Simulation summary

compound & symmetry & case & theory & remark & result \\
\hline
F6MnSnZn & #163 & - & r²SCAN+U and HSE06 & - & low-frequency dielectric constant 30.5 \\
CuGe2Sc2 & #12 & - & DFT (r2SCAN) & - & average volume per atom 17.4 A^3/atom \\
LiLa2TaS4O2 & P1 & - & hybrid DFT (HSE06) & doubtful: it includes the strain energy of another functional's geometry & formation enthalpy -2.31 eV/atom \\
AlNbO5Sr & #15 & - & DFT (r2SCAN) & - & closest Al–O contact distance 1.77 Å; closest Nb–O contact distance 1.95 Å; closest Sr–O contact distance 2.44 Å \\
Sc6Ni2Al & Immm & - & DFT (r2SCAN) & - & optical absorption per unit volume of a small spherical particle in water between 400 and 700 nm 18 μm²/μm³; optical absorption per unit volume of a small spherical particle in water between 700 and 1350 nm 4.9 μm²/μm³ \\
AlCuTe4Zn2 & #121 & for T = 300 K & r²SCAN+rVV10 & - & upper cut-off frequency enclosing 50% of the integrated spectral thermal conductivity κ(ω) 33 cm^-1; upper cut-off frequency enclosing 90% of the integrated spectral thermal conductivity κ(ω) 72 cm^-1 \\
Al2GeMgN4 & #121 & n-type conduction & HSE06 + SOC & - & thermopower at 600 K for a doping level of 1e+18 cm⁻³ -563 μV K⁻¹; thermopower at 600 K for a doping level of 1e+19 cm⁻³ -367 μV K⁻¹; thermopower at 600 K for a doping level of 1e+20 cm⁻³ -187 μV K⁻¹; thermopower at 600 K for a doping level of 1e+21 cm⁻³ -60 μV K⁻¹ \\
GaBi & Fmmm & - & r²SCAN+rVV10 & - & DOS-weighted average of E − E_F over occupied Bi 6p states -2.76 eV \\